C₂₆H₂₀N₄O₁₈Tb₂ [P-1] | r2SCAN+rVV10 | electron effective mass at 2° from the b axis: 5.6 m_e | m_n* at 5° to the bc-plane normal: 11 m_e | electron effective mass at 13° from the c axis: 12 m_e
lanthanum nickel palladium silicide La₂NiPdSi₄ [Amm2] | r²SCAN | shear modulus G: 63.2 GPa | tensile modulus: 160 GPa | Poisson's coefficient ν: 0.26 | ρ_calc: 6.12 g/cm^3 | bulk modulus under hydrostatic loading: 112 GPa | universal elastic anisotropy (A_U): 0.21
W substituting for Ni at the NiSi₀.₅Ge₀.₅(10-1)/Si₀.₅Ge₀.₅(111) interface, impurity sheet density 1.88×10¹⁴ cm⁻² | r²SCAN (remark: a nearly equal site gives another shift; an idealized interface; this method failed its lab check) | Schottky barrier height for electrons: 0.40 eV | Schottky barrier height for holes: 0.20 eV
monoclinic ZrO₂, complex formed by a Ca-for-Zr substitution and a Si-for-Zr substitution | r²SCAN | pairing energy ((Ca_Zr-Si_Zr)²⁻ formed from Ca_Zr²⁻ + Si_Zr⁰, positive means attraction): 0.63 eV
LiTl3F6 [Fm-3m] | r²SCAN | mean Li on-site force constant: 33 N/m | mean Tl on-site force constant: 119 N/m | mean F on-site force constant: 68 N/m
Sc₂Ge₃Br₁₂ [P-31m] | HSE06 | calculated direct gap E_g^dir: 3.22 eV | calculated band gap with SOC: 3.12 eV
strontium palladium silicide Sr₂Pd₆Si [R-3m] | r²SCAN | ω_p: 3.38 eV | r.m.s. Fermi speed: 6.04 ×10⁵ m/s | product of resistivity and mean free path: 28.0 ×10⁻¹⁶ Ω m² | minimum plasma energy ħω_p: 3.32 eV | maximum Drude plasma frequency: 3.50 eV | product of bulk resistivity and mean free path (ρ_0λ) along the optimal axis: 26.7 ×10⁻¹⁶ Ω m²
TbHoCl6 [C2] | r2SCAN+rVV10 (remark: 4f levels left out) | energy above the hull (EAH): 31 meV atom⁻¹ | ρ_calc: 3.74 g/cm^3
cerium cobalt boride Ce₂Co₇B₃ [P6/mmm] | r²SCAN | net spin moment: 0.32 μB per atom
erbium copper tin sulfide Er₃CuSnS₇ [P6₃], Sn antisite on the Er site | r2SCAN with HSE06 band edges | number of unpaired spins in the +1 charge state (4f electrons not counted): 0.00 | number of unpaired spins in the 0 charge state (4f electrons not counted): 1 | number of unpaired spins in the -1 charge state (4f electrons not counted): 0.00
hafnium zinc germanide HfZnGe [I4/mmm] | r²SCAN | shear modulus G: 60.0 GPa | tensile modulus: 155 GPa | Poisson's coefficient ν: 0.29 | ρ_calc: 10.4 g/cm^3 | bulk modulus under hydrostatic loading: 123 GPa | universal elastic anisotropy (A_U): 1.1
Nb₃CrFe₈ intermetallic [R3m] | r²SCAN | average volume per atom: 13.4 Å3/atom
AgInS2 [R-3m] | r²SCAN | m_e* (DOS): 1.0 m_e | effective density of states at the conduction band edge at 300 K: 2.6e+19 cm^-3 | CB1–CB2 separation: 3.04 eV | m_h: 0.51 m_e | m_dh*: 5.4 m_e | effective density of states in the valence band at 300 K: 3.1e+20 cm^-3
CaPd₂Al₂ intermetallic [I4/mmm] | r²SCAN | absorption cross section per unit volume of a small sphere in water from 400 to 700 nm: 39 μm²/μm³ | absorption cross section per unit volume of a small sphere in water from 700 to 1350 nm: 2.9 μm²/μm³
NASICON-type LiTi₂(PO₄)₃ | r2SCAN + spin-orbit coupling | electronic band gap at the r2SCAN+SOC level: 2.99 eV
TiV₂Se₄S₂ [P3m1] | r2SCAN+rVV10 | saturation magnetic polarisation J_s: 0.12 T | spin polarization of the density of states at the Fermi level: 7 %
tantalum rhodium phosphide TaRhP [P-62m] | r²SCAN | N(E_F): 0.38 per eV per atom
titanium chromium arsenide TiCrAs [Pnma] | r²SCAN | net spin moment: 0.00 μB per atom
SnGeO₃ [P2₁/c], conduction electrons | HSE06 + spin-orbit coupling | absolute Seebeck coefficient S(T = 900 K) at doping level N = 1e+18 cm⁻³: -575 uV/K | absolute Seebeck coefficient S(T = 900 K) at doping level N = 1e+19 cm⁻³: -378 uV/K | absolute Seebeck coefficient S(T = 900 K) at doping level N = 1e+20 cm⁻³: -191 uV/K | absolute Seebeck coefficient S(T = 900 K) at doping level N = 1e+21 cm⁻³: -68 uV/K
CaPb₂O₂Br₂ [C2/m] | r2SCAN+rVV10 | bulk modulus B: 30 GPa
lanthanum palladium silicide LaPd₃Si [P4mm] | r²SCAN | principal EFG component V_zz at the La site: -1.40 ×10²¹ V/m² | La quadrupolar asymmetry parameter η_Q: 0.00 | La NQCC (absolute value): 6.99 MHz | highest-frequency La NQR line: 1.50 MHz | principal EFG component V_zz at the Si site: -1.10 ×10²¹ V/m² | Si quadrupolar asymmetry parameter η_Q: 0.00
Na₄Ge₂Se₅ (001) surface [P-1], outermost layer a half layer of Na, subsurface Se, from the bulk band edges | r2SCAN+rVV10 | surface ionization energy: 4.83 eV
calcium strontium titanium oxide CaSrTi₂O₆ [I-42m], at 4 gigapascals | BEEF-vdW | average volume per atom: 11.7 Å3/atom
C₁₂H₁₈Cl₄N₄Zn [P-1] | r2SCAN+rVV10 | principal EFG component V_zz at the Zn site: -1.10 ×10²¹ V/m² | Zn quadrupolar asymmetry parameter η_Q: 0.72 | Zn NQCC (absolute value): 3.23 MHz | highest-frequency Zn NQR line: 0.895 MHz